{"compound": "hexagonal Si3N4(11-20)/AgScO2(0001) heterointerface", "method": "r2SCAN+rVV10 with HSE06 band edges", "valence band offset Ev(Si3N4) − Ev(AgScO2) [eV]": -1.77, "conduction band offset Ec(Si3N4) − Ec(AgScO2) [eV]": 0.503}
{"compound": "AlInP2(001) [zincblende (100)]/GaAs(100) heterointerface, lattice match 2", "experiment": "the interface of GaAs with In0.5Al0.5P: valence band offset = 0.62 eV (GaAs's edge is the higher), conduction band offset = 0.31 eV (In0.5Al0.5P's edge is the higher)", "method": "r2SCAN+rVV10 with HSE06 band edges", "valence band offset Ev(AlInP2) − Ev(GaAs) [eV]": -0.708, "conduction band offset Ec(AlInP2) − Ec(GaAs) [eV]": 0.173}
{"compound": "LaYO3(110)/ZnSiAs2(100) heterointerface", "method": "r2SCAN+rVV10 with HSE06 band edges", "valence band offset Ev(LaYO3) − Ev(ZnSiAs2) [eV]": -2.31, "conduction band offset Ec(LaYO3) − Ec(ZnSiAs2) [eV]": 2.35}
{"compound": "ZnTe(110)/ZnF2(110) heterointerface", "method": "r2SCAN+rVV10 with HSE06 band edges", "valence band offset Ev(ZnTe) − Ev(ZnF2) [eV]": 4.57, "conduction band offset Ec(ZnTe) − Ec(ZnF2) [eV]": 0.45}
{"compound": "TeO2(110)/RbLaSe2(0001) heterointerface, lattice match 2", "method": "r2SCAN+rVV10 with HSE06 band edges", "valence band offset Ev(TeO2) − Ev(RbLaSe2) [eV]": -1.36, "conduction band offset Ec(TeO2) − Ec(RbLaSe2) [eV]": -0.101}
{"compound": "AlInAs2(112) [zincblende (110)]/cubic CdSe(110) heterointerface, lattice match 2", "method": "r2SCAN+rVV10 with HSE06 band edges", "remark": "not checked against measurements", "valence band offset Ev(AlInAs2) − Ev(CdSe) [eV]": 0.62, "conduction band offset Ec(AlInAs2) − Ec(CdSe) [eV]": 0.63}
{"compound": "Fm-3m LiCl(100) on Immm CsS(011)", "method": "r2SCAN+rVV10 with HSE06 band edges", "valence band offset Ev(LiCl) − Ev(CsS) [eV]": -3.98, "conduction band offset Ec(LiCl) − Ec(CsS) [eV]": 1.21}
{"compound": "MgCl2(0001)/SrN2O6(111) heterointerface", "method": "r2SCAN+rVV10 with HSE06 band edges", "valence band offset Ev(MgCl2) − Ev(SrN2O6) [eV]": 0.832, "conduction band offset Ec(MgCl2) − Ec(SrN2O6) [eV]": 2.05}
{"compound": "SrBi2Ta2O9(100)/NdScO3(101) heterointerface", "method": "r2SCAN+rVV10 with HSE06 band edges", "remark": "4f levels left out", "valence band offset Ev(SrBi2Ta2O9) − Ev(NdScO3) [eV]": 0.04, "conduction band offset Ec(SrBi2Ta2O9) − Ec(NdScO3) [eV]": -2.34}
{"compound": "PdS(110)/BAs(110) heterointerface", "method": "r2SCAN+rVV10 with HSE06 band edges", "valence band offset Ev(PdS) − Ev(BAs) [eV]": -0.470, "conduction band offset Ec(PdS) − Ec(BAs) [eV]": -1.34}
{"compound": "ZnGeAs2(110)/CdSiAs2(110) heterointerface", "method": "r2SCAN+rVV10", "remark": "not checked against measurements", "valence band offset Ev(ZnGeAs2) − Ev(CdSiAs2) [eV]": 0.34, "conduction band offset Ec(ZnGeAs2) − Ec(CdSiAs2) [eV]": -0.18}
{"compound": "Cmc21 Ag2GeS3(100) on F-43m ThNiSn(110)", "method": "r2SCAN+rVV10 with HSE06 band edges", "valence band offset Ev(Ag2GeS3) − Ev(ThNiSn) [eV]": -0.620, "conduction band offset Ec(Ag2GeS3) − Ec(ThNiSn) [eV]": 0.768}